DFT results

r2SCAN+rVV10 gives C7H6CdN4S2 in P21/c, monoclinic an energy above hull of 240 meV/atom, a cohesive energy of 4.74 eV/atom and a density of 2.12 g/cm³.
r2SCAN+U predicts that Eu2NbO6V in P21/c, monoclinic has an energy above hull of 0.0 meV/atom and a density of 7.29 g/cm³.
r2SCAN gives Al2B2CaO7 in R32, rhombohedral an energy above hull of 28 meV/atom, a cohesive energy of 6.52 eV/atom and a density of 2.41 g/cm³.
r2SCAN+rVV10 gives Br4InNa in P212121, orthorhombic an energy above hull of 35 meV/atom, a cohesive energy of 2.85 eV/atom and a density of 4.04 g/cm³.
r2SCAN gives K2TcF6 in P-3m1 an energy above hull of 0.0 meV/atom, a cohesive energy of 4.33 eV/atom and a density of 3.62 g/cm³.
r2SCAN+rVV10 predicts that C3H10Cd2N2Se2 in Cmc21, orthorhombic has an energy above hull of 54 meV/atom, a cohesive energy of 3.70 eV/atom and a density of 3.19 g/cm³.
r2SCAN+U+rVV10 predicts that Cl6MnSnTl2 in R-3, rhombohedral has an energy above hull of 42 meV/atom, a density of 4.73 g/cm³ and a formation energy with spin-orbit coupling of -1.241 eV/atom.
r2SCAN gives hafnium oxide (HfO2) in Pbca, orthorhombic an energy above hull of 10 meV/atom, a cohesive energy of 7.81 eV/atom, a density of 10.09 g/cm³ and a formation energy with spin-orbit coupling of -3.787 eV/atom. Experimentally, HfO2 (monoclinic, P21/c) has a formation enthalpy of -1144.7 kJ/mol (298 K). Experimentally, HfO2 (phase not stated) has a cohesive energy of 7.98 eV per atom (atomization enthalpy at 298 K, from measured heats, thermochemical cycle) and a density of 10.2 g/cm³.
r2SCAN+rVV10 gives C8H12ClNO6 in P-1, triclinic an energy above hull of 452 meV/atom, a cohesive energy of 4.34 eV/atom and a density of 1.74 g/cm³.
r2SCAN predicts that Au2O2(SO4) in Pc has an energy above hull of 80 meV/atom, a cohesive energy of 3.56 eV/atom, a density of 7.15 g/cm³ and a formation energy with spin-orbit coupling of -0.594 eV/atom.
r2SCAN gives Fe7ZnAl4 in P-3m1 an energy above hull of 59 meV/atom, a cohesive energy of 4.19 eV/atom and a density of 6.22 g/cm³.
r2SCAN gives MgO6TiW in P-31c, trigonal an energy above hull of 83 meV/atom, a cohesive energy of 6.29 eV/atom, a density of 5.91 g/cm³ and a formation energy with spin-orbit coupling of -2.790 eV/atom.
r2SCAN+rVV10 gives Ge2S3 in Pnma, orthorhombic an energy above hull of 83 meV/atom, a cohesive energy of 3.75 eV/atom and a density of 3.87 g/cm³.
r2SCAN predicts that GaNa5O4 in Pbca, orthorhombic has an energy above hull of 0.0 meV/atom, a cohesive energy of 3.66 eV/atom and a density of 3.05 g/cm³. Experimentally, GaNa5O4 (Pbca) has a density of 3.04 g/cm³ (orthorhombic).
r2SCAN+rVV10 predicts that S3Sn2Tl2 in C2/c, monoclinic has an energy above hull of 0.0 meV/atom, a cohesive energy of 3.47 eV/atom, a density of 6.44 g/cm³ and a formation energy with spin-orbit coupling of -0.445 eV/atom. Experiment gives S3Sn2Tl2 (monoclinic) a density of 6.54 g/cm³.
r2SCAN+rVV10 gives Fr2Se4Si in C2/m, monoclinic an energy above hull of 0.0 meV/atom, a density of 5.17 g/cm³ and a formation energy with spin-orbit coupling of -1.009 eV/atom.
r2SCAN+rVV10 predicts that C7H5Cl2FN2O3 in P-1, triclinic has an energy above hull of 223 meV/atom, a cohesive energy of 4.86 eV/atom and a density of 1.95 g/cm³.
r2SCAN predicts that strontium zinc oxysulfide (SrZnOS) in Cmc21, orthorhombic has an energy above hull of 9 meV/atom, a cohesive energy of 4.31 eV/atom and a density of 4.28 g/cm³.
r2SCAN predicts that RbK2BN2 in I4/mmm has an energy above hull of 15 meV/atom, a cohesive energy of 3.57 eV/atom and a density of 2.76 g/cm³.
r2SCAN+rVV10 predicts that Br3CdTl in Pnma, orthorhombic has an energy above hull of 0.0 meV/atom, a cohesive energy of 2.66 eV/atom, a density of 6.28 g/cm³ and a formation energy with spin-orbit coupling of -0.995 eV/atom.
r2SCAN+rVV10 gives RbNaCeS3 in P21/m an energy above hull of 61 meV/atom, a cohesive energy of 4.34 eV/atom and a density of 3.55 g/cm³.
r2SCAN+rVV10 predicts that NaPaAs2 in R-3m has an energy above hull of 0.0 meV/atom, a cohesive energy of 4.48 eV/atom, a density of 6.51 g/cm³ and a formation energy with spin-orbit coupling of -0.965 eV/atom.
r2SCAN+U+rVV10 predicts that Br5MnPbRb in C2/c, monoclinic has an energy above hull of 74 meV/atom, a density of 4.22 g/cm³ and a formation energy with spin-orbit coupling of -1.282 eV/atom.
r2SCAN+U predicts that Ca4Mg3FeSi8O24 in P1 has an energy above hull of 0.0 meV/atom and a density of 3.37 g/cm³.
r2SCAN+rVV10 gives Cs2KLuSb2 in Ibam, orthorhombic an energy above hull of 0.0 meV/atom, a cohesive energy of 2.94 eV/atom, a density of 4.60 g/cm³ and a formation energy with spin-orbit coupling of -0.835 eV/atom.
r2SCAN+rVV10 gives germanium selenide (GeSe) in R-3m, rhombohedral an energy above hull of 0.0 meV/atom, a cohesive energy of 3.62 eV/atom and a density of 5.30 g/cm³. When GeSe (Pnma) is measured, the cohesive energy is 3.33 eV per atom (heats of formation). When GeSe (orthorhombic, Pnma) is measured, the density is 5.6 g/cm³ (298 K).
r2SCAN+rVV10 predicts that Cd(C2H6OS)2(SCN)2 in P-1, triclinic has an energy above hull of 238 meV/atom, a cohesive energy of 4.04 eV/atom and a density of 1.98 g/cm³.
r2SCAN gives IrNa3O8Y3 in R-3m, rhombohedral an energy above hull of 89 meV/atom, a cohesive energy of 5.60 eV/atom, a density of 5.21 g/cm³, a formation energy with spin-orbit coupling of -2.585 eV/atom and a cohesive energy with spin-orbit coupling of 5.56 eV/atom.
r2SCAN+rVV10 gives Cs2Mn3Te4 in Ibam, orthorhombic an energy above hull of 0.0 meV/atom, a cohesive energy of 3.39 eV/atom, a density of 5.00 g/cm³ and a formation energy with spin-orbit coupling of -0.946 eV/atom.
r2SCAN predicts that barium zincate (BaZnO2) in R-3m, rhombohedral has an energy above hull of 155 meV/atom, a cohesive energy of 4.40 eV/atom and a density of 4.39 g/cm³.
r2SCAN+rVV10 predicts that BiCsHg2S4 in I222, orthorhombic has an energy above hull of 96 meV/atom, a cohesive energy of 2.65 eV/atom, a density of 5.83 g/cm³ and a formation energy with spin-orbit coupling of -0.478 eV/atom.
r2SCAN+rVV10 predicts that CaClPSr in P3m1, trigonal has an energy above hull of 49 meV/atom, a cohesive energy of 4.19 eV/atom and a density of 2.62 g/cm³.